ZrBaSe$_{2}$ [P6$_{3}$/mmc]
functional: MS1
N(E) within ~0.2 eV of E$_{F}$: 0.605 states/eV per atom

Ga$_{4}$AlP$_{2}$As$_{3}$ [Cm]
functional: mBEEF
remark: doubtful: it includes the strain energy of another functional's geometry
energy of mixing ΔE$_{mix}$ (reference states: Al$_{5}$P$_{2}$As$_{3}$ and Ga$_{5}$P$_{2}$As$_{3}$, both in space group Imm2): -3.105 meV atom⁻¹

CaPt6Al12 [R-3m]
functional: r²SCAN
ε$_{2}$^inter(3 eV): 20
ε$_{2}$^inter(5 eV): 7.2

ZnRhNi$_{2}$ [Cmmm]
functional: r²SCAN
ρλ product along the least favorable axis: 8.42 ×10⁻¹⁶ Ω m²
degree of spin polarization of the current: 1 %

VNICl$_{3}$ [P$\bar{1}$]
functional: r²SCAN+D3(BJ)
remark: without LO-TO splitting
highest optical phonon frequency at Γ: 1069 cm^-1

La2Rh3Ir [R-3m]
functional: r²SCAN
La 5d partial density of states at the Fermi level per eV per La atom: 0.20
La 4f partial density of states at the Fermi level per eV per La atom: 0.032
Rh 4d partial density of states at the Fermi level per eV per Rh atom: 0.40
Ir 5d partial density of states at the Fermi level per eV per Ir atom: 0.47

NdGa$_{2}$(0001)/silica(101) (I$\bar{4}$2d) interface, lattice match 3
functional: r²SCAN+rVV10
shortest interatomic distance across the interface: 2.19 Å

Li$_{2}$WO$_{6}$Te [P2$_{1}$/c]
functional: r²SCAN0
formation enthalpy: -2.0 eV per atom

Pt$_{5}$Co$_{4}$Sb [P4/m]
functional: r²SCAN
density: 15.41 g/cm^3
energy relative to the most stable decomposition products: 73 meV atom⁻¹
cohesive energy of the solid: 5.11 eV per atom
Fermi-level density of states: 0.55 per eV per atom

EuCsBrCl$_{2}$ [P4/mbm]
functional: r²SCAN+rVV10
⟨V$_{Bader}$⟩(Cs): 40.5 Å³
⟨V$_{Bader}$⟩(Eu): 20.2 Å³
⟨V$_{Bader}$⟩(Br): 43.1 Å³
⟨V$_{Bader}$⟩(Cl): 35.9 Å³

CrBiTeO$_{6}$ [P$\bar{3}$1c]
functional: r²SCAN+U
Pugh's ductility index (B/G): 2.12
P-wave velocity V$_{P}$: 5.96 km/s
shear-wave speed c$_{s}$: 3.21 km/s
average acoustic velocity: 3.58 km/s
characteristic Debye temperature Θ: 455 K
κ$_{min}$: 1.3 W/(m K)

Hf$_{3}$Sc$_{2}$MgN$_{6}$ [C2/m]
functional: r²SCAN
elastic tensor component C$_{44}$: 174 GPa
elastic tensor component C$_{55}$: 177 GPa
elastic tensor component C$_{66}$: 178 GPa
elastic tensor component C$_{15}$: 3.1 GPa
elastic tensor component C$_{25}$: 1.9 GPa
elastic tensor component C$_{35}$: 10.9 GPa

Ti$_{6}$Zr$_{2}$EuBa$_{7}$O$_{24}$ [R3m]
functional: HSEsol
remark: the magnetic order is undecided
largest local moment: 6.82 Bohr magnetons
net magnetization: 0.16 T
energetic preference for ferromagnetism over the lowest-lying alternative ordering: 0.0 meV per magnetic atom

IrZn2 [P4/mmm]
functional: r²SCAN
Ir 5d partial density of states at the Fermi level per eV per Ir atom: 0.49
Zn 3d partial density of states at the Fermi level per eV per Zn atom: 0.014

Eu3InO6 [Cmc21]
functional: r²SCAN
formation energy relative to the convex hull: 51 meV atom⁻¹
cohesive energy of the solid: 5.37 eV per atom
density: 7.56 g/cm^3

AgPd$_{8}$As$_{2}$ [C2/m]
functional: r²SCAN
R(450 nm): 53 %
R(550 nm): 55 %
R(633 nm): 57 %
R(650 nm): 57 %

Ga$_{2}$S$_{3}$ [Imm2], S vacancy, crystallographic site 2a located at 0, 0, 0.24
functional: HSE06
remark: further charges may be stable
charge-state transition level (2+/0) referenced to the VBM: 0.15 eV
charge-state transition level (2+/0) under the CBM: 2.43 eV
charge-state transition level (0/2-) referenced to the VBM: 2.15 eV
charge-state transition level (0/2-) under the CBM: 0.43 eV

MoP [Pnma]
functional: r²SCAN
electron–phonon coupling constant λ: 0.45
Σλ_ν/λ for the three lowest phonon branches (ν = 1–3): 24 %
T$_{c}$: 1.0 K
superconducting Tc from anisotropic theory: 1.1 K
McMillan T$_{c}$: 1.2 K
Allen-Dynes superconducting critical temperature: 1.2 K

Cd$_{2}$CaSb$_{2}$ [P$\bar{3}$m1], under 4 GPa pressure
functional: r²SCAN
remark: without LO-TO splitting
highest optical phonon frequency at Γ: 186 cm^-1

YSc2RhGa3Ge2 [Amm2]
functional: r²SCAN
g(E$_{F}$): 0.25 per eV per atom

La3IrPt2Ga3 [P-62m]
functional: r²SCAN
absorption cross section per particle volume (C$_{abs}$/V) for a small sphere immersed in water, 400 to 700 nm: 17 μm²/μm³
absorption cross section per particle volume (C$_{abs}$/V) for a small sphere immersed in water, 700 to 1350 nm: 6.5 μm²/μm³

SrAs$_{2}$ [P2$_{1}$/c]
functional: r²SCAN+rVV10
⟨V$_{Bader}$⟩(Sr): 20.0 Å³
⟨V$_{Bader}$⟩(As): 30.8 Å³

RuAc$_{2}$KO$_{5}$ [P4/mbm]
functional: r²SCAN
formation energy relative to the convex hull: 17 meV atom⁻¹
cohesive energy of the solid: 5.74 eV per atom
density: 7.25 g/cm^3
DFT+SOC formation energy: -2.580 eV per atom

Sr(OH)2 [Pnma], (101) surface, ending in half a plane of O over 2 H
functional: r²SCAN
position of filled surface states above the valence band edge: 0.28 eV
lowest empty surface level below the bottom of the conduction band: 0.19 eV
mean in-plane tensile surface stress: 0.0 N/m